First-principles data

- BaMg4Ge2Si in P4/mmm: DFT (r2SCAN) total solar absorptance of an opaque surface 54 %, T_lum (film thickness 10 nm) 18 %, hyperbolic window width 0.00 eV, mean ε2 over 800–2500 nm (interband only, no Drude term) 4.4
- CuGePSe in R3m: DFT (r2SCAN) total solar absorptance of an opaque surface 66 %, T_lum (film thickness 10 nm) 47 %, hyperbolic window width 0.00 eV, mean ε2 over 800–2500 nm (interband only, no Drude term) 7.5
- La2Cu2P3 in C2/m: DFT (r2SCAN) total solar absorptance of an opaque surface 56 %, T_lum (film thickness 10 nm) 28 %, hyperbolic window width 0.00 eV, mean ε2 over 800–2500 nm (interband only, no Drude term) 12
- MoTe2 in Pmn2_1: r2SCAN+rVV10 total solar absorptance of an opaque surface 59 %, T_lum (film thickness 10 nm) 30 %, hyperbolic window width 0.00 eV, mean ε2 over 800–2500 nm (interband only, no Drude term) 11
- SnTeI6 in C2/m: r2SCAN+rVV10 total solar absorptance of an opaque surface 58 %, hyperbolic window width 0.50 eV, mean ε2 over 800–2500 nm (interband only, no Drude term) 11
- YbMn2Sb2 in P-3m1: r2SCAN+rVV10 total solar absorptance of an opaque surface 62 %, T_lum (film thickness 10 nm) 34 %, hyperbolic window width 0.00 eV, mean ε2 over 800–2500 nm (interband only, no Drude term) 7.3
- SrSnGe in P3m1: DFT (r2SCAN) total solar absorptance of an opaque surface 55 %, T_lum (film thickness 10 nm) 19 %, hyperbolic window width 0.00 eV, mean ε2 over 800–2500 nm (interband only, no Drude term) 8.3
- HfRhP in Pnma: DFT (r2SCAN) total solar absorptance of an opaque surface 48 %, T_lum (film thickness 10 nm) 19 %, hyperbolic window width 0.00 eV, mean ε2 over 800–2500 nm (interband only, no Drude term) 21